Computed values

Calculations on Sn4Sb2P (R-3m) with r²SCAN+rVV10 yield a shear modulus of 35 GPa and a Young's modulus of 85 GPa. With r2SCAN meta-GGA, we obtain for Be4PdB (R3m) a shear modulus of 140 GPa and a Young's modulus of 333 GPa. With r2SCAN meta-GGA, we obtain for Sr3Cu4 (Cmcm) a shear modulus of 17.9 GPa, a Young's modulus of 46.7 GPa, a Poisson ratio of 0.30, a density of 5.07 g/cm³, a hydrostatic bulk modulus of 38.5 GPa and a universal anisotropy index of 0.40. Calculations on Y2Pd5Au (I4/mmm) with r2SCAN meta-GGA yield a shear modulus of 63.9 GPa, a Young's modulus of 166 GPa, a Poisson ratio of 0.30, a density of 10.8 g/cm³, a hydrostatic bulk modulus of 138 GPa and a universal anisotropy index of 0.16. Calculations on SrSi2 (P-3m1) with r2SCAN meta-GGA yield a shear modulus of 39.8 GPa, a Young's modulus of 97.9 GPa, a Poisson ratio of 0.23, a density of 3.39 g/cm³, a hydrostatic bulk modulus of 57.4 GPa and a universal anisotropy index of 1.5. Measurements on SrSi2 (SrSi2 type, P4332) find a bulk modulus of 50.3 GPa. Measurements on SrSi2 (cubic, P4332) find a density of 3.35 g/cm³. Calculations on Ta9W (P4/mmm) with r2SCAN meta-GGA yield a shear modulus of 66 GPa and a Young's modulus of 179 GPa. With r2SCAN meta-GGA, we obtain for Ga2BeGeN4 (Pc) a shear modulus of 132 GPa and a Young's modulus of 326 GPa. Calculations on GaNi4Y2Si3 (P-4m2) with r2SCAN meta-GGA yield a shear modulus of 68.5 GPa, a Young's modulus of 177 GPa, a Poisson ratio of 0.30, a density of 6.29 g/cm³, a hydrostatic bulk modulus of 144 GPa and a universal anisotropy index of 0.36.